Simulation summary

GGA-PBEsol run on Pt4LuY3Sb4 (P-43m) finished: energy of formation = -1.2 eV/atom
r²SCAN, harmonic run on NiWB2 (P21/m) finished: ratio of the lowest phonon gap's upper edge to its lower (1 if there is no gap) by r2SCAN = 1.44, top of the phonon spectrum by r2SCAN = 853 cm⁻¹, lowest optical phonon at Γ (negative if imaginary) by r2SCAN = 111 cm⁻¹, mean frequency of Ni's vibrations by r2SCAN = 156 cm⁻¹, root-mean-square displacement of Ni along one axis at 298 K by r2SCAN = 0.085 Å, root-mean-square displacement of Ni along one axis at 0 K by r2SCAN = 0.0454 Å
r²SCAN run on ScBO3 (R32) finished: density = 3.38 g/cm³, cohesive energy = 6.95 eV/atom; vs measured: ScBO3 (calcite, R-3c): density 3.47 g/cm³ (X-ray)
r²SCAN run on GaAlScN3 (P3m1) finished: mean electron mass = 0.50 m_e
r²SCAN run on NaO3 (Imm2) finished: bulk modulus = 29 GPa
PET-OMAD-S (machine-learned potential) run on Ti4Fe3Re (Im-3m) finished: transverse speed of sound in a polycrystal = 3.152 km/s, elastic Debye temperature = 445.3 K
r²SCAN run on PbZn3Cs2Sb4 (C222) finished: density = 5.73 g/cm³, cohesive energy = 2.17 eV/atom, states at Fermi level = 0.34 per eV per atom
GGA-PBEsol run on Bi2O2Se (I4/mmm), under biaxial strain of -0.8% in the (110) plane finished: energy relative to the unstrained cell = 1.448 meV/atom, mean in-plane stress, positive in tension = -1.434 GPa